Formula  Symmetry  Theory  Result
Mn3AlB  P63/mmc  r2SCAN meta-GGA  shear modulus 80 GPa; elastic modulus 191 GPa
SrLaZn4  Imm2  r2SCAN meta-GGA  shear modulus 15.2 GPa; elastic modulus 40.6 GPa; Poisson ratio (ν) 0.34; volumetric mass density 5.89 g/cm3; hydrostatic bulk modulus 39.5 GPa; A^U 1.4